r2SCAN+rVV10 predicts that C7H8O2S [P-1] has an electron band mass of 3.30 m₀. r²SCAN gives Sr2ScAsO6 [Fm-3m] a shear modulus G of 113 GPa, a Young modulus of 279 GPa, a Poisson's ratio of 0.23, a density of 5.45 g/cm^3, a bulk modulus of 172 GPa and an elastic anisotropy (universal index) of 0.00. r²SCAN predicts that Y substituting for Sr in SrSc2Te4 [P21/m] (1 in 4) has a unit-cell parameter a of 4.245 Å, a unit-cell edge length b of 14.60 Å, a unit cell dimension c of 7.235 Å, a mean dopant-site bond length (CN = 6) of 3.164 Å and a volume change per atom of -1.940 %. r2SCAN+rVV10 gives the (001) surface of Li2MgGeSe4 [I-42m] (remark: may be polar) a specific surface energy of 1.09 J m⁻². r²SCAN predicts that HfFeC [P6̄2m, #189] has a wavelength of the dip in reflectivity of 490 nm and a reflectance at the dip of 43 %. r²SCAN predicts that YScRhPd [F4̄3m, #216] has a real part of the dielectric function at 633 nm of -5.0 and an optical dielectric constant (imaginary part, 633 nm) of 10. r²SCAN predicts that Ba₂Y₂O₅ [C2/m, #12] (absolute temperature 300 K) has a frequency at 50% cumulative lattice thermal conductivity for 100 nm grains of 68 cm-1 and a frequency at 90% cumulative lattice thermal conductivity for 100 nm grains of 247 cm-1. HSE06 predicts that BaSrNiO₄ [I4mm, #107] has a calculated energy gap for one spin direction of 2.82 eV. r²SCAN predicts that MoCoZn2 [P4mm] has a Mo 4d partial density of states at the Fermi level per eV per Mo atom of 0.52, a Co 3d partial density of states at the Fermi level per eV per Co atom of 0.37 and a Zn 3d partial density of states at the Fermi level per eV per Zn atom of 0.008. r2SCAN+rVV10 predicts that P63/mmc Ta2AlC(0001) on Fm-3m MgO(100) has a shortest nearest-neighbour distance across the interface of 2.49 Å and an interface dipole potential step ΔV of 2.59 eV. r²SCAN predicts that Zr₃ZnAl [Cmcm, #63] has a calculated band gap of 0.00 eV. r²SCAN predicts that K₂AlF₅ [P4/mmm, #123] has an effective mass of conduction electrons within the a–b plane of 0.64 m₀ and a c-axis electron effective mass of 0.69 m₀. r²SCAN predicts that Nb6C3N [R3] has a R at λ = 450 nm of 51 %, a R at λ = 550 nm of 55 %, a R at λ = 633 nm of 56 % and a R at λ = 650 nm of 56 %. SevenNet-0 (machine-learned potential) predicts that Ni₄Zn₃Al [I4/mmm, #139] (under 2.5 GPa pressure) has a mean atomic volume of 11.9 Å³/atom. r²SCAN gives La₂VIr₃P₄ [P4̄m2, #115] an average Bader volume of La of 19.6 Å^3, an average Bader volume of V of 11.5 Å^3, an average Bader volume of Ir of 19.6 Å^3 and an average Bader volume of P of 16.0 Å^3. r²SCAN gives RbMn(CN)₃ [P2₁/c, #14] a C44 of 9.0 GPa, a C55 of 6.7 GPa, a C66 of 23.2 GPa, a C15 of 0.0 GPa, a C25 of 0.7 GPa and a C35 of -2.3 GPa. r²SCAN gives Dy₂Ti₂O₅Se₂ [I4/mmm, #139] an electron density-of-states effective mass of 2.1 m₀, a N_c at room temperature of 7.5e+19 per cm³, a splitting between the lowest and second-lowest conduction bands of 0.02 eV, a m_h of 0.70 m₀, a hole density-of-states effective mass of 2.3 m₀ and an effective density of states in the valence band at room temperature of 8.5e+19 per cm³. r2SCAN+rVV10 gives Cu₁₁Cd₆Sn₅RuSiTe₁₈Se₆ [P1, #1] a total magnetic moment per atom of 0.00 μ_B/atom. r²SCAN predicts that Ta6RuGa [Pm-3] has a ⟨q_Bader⟩(Ta) of 0.43 e, a ⟨q_Bader⟩(Ru) of -1.72 e and a ⟨q_Bader⟩(Ga) of -0.87 e. r2SCAN+U gives Ca₂CoWO₆ [R3, #146] an electron band mass of 2.60 m₀. PBEsol gives tin substituting for germanium (7-fold site) in ZrNi₂Ge₃ [I4/mmm, #139] (sublattice concentration 1/12) an electronic density of states near the Fermi level (within about 0.4 eV) of 0.406 states/eV per atom. HSE06+D3 predicts that a 2D form of ZrSn₂Se₆ [R3̄, #148] (N = 3 layers) has a cleaving energy of 0.22 J m⁻². r²SCAN predicts that a neutral indium antisite on the copper site (site 3 of 3) in ZrCu₉In₂ [R3̄m, #166] (36 atoms per supercell) has an average outward relaxation of the first-neighbor shell around the defect of 0.091 Å and a maximum host-atom displacement of 0.134 Å. r²SCAN predicts that SrNi₂Al₅ [Immm, #71] has a shear modulus G of 59.0 GPa, a Young modulus of 143 GPa, a Poisson's ratio of 0.21, a density of 4.06 g/cm^3, a bulk modulus of 82.6 GPa and an elastic anisotropy (universal index) of 0.23.